First-principles data

Q: What does r²SCAN give for crystalline TcW/a-HfO₂ (remark: a learned potential made the glass)?
A: The work function of the parted electrode is 4.053 eV and the unrelaxed work of separation is 2.664 J/m².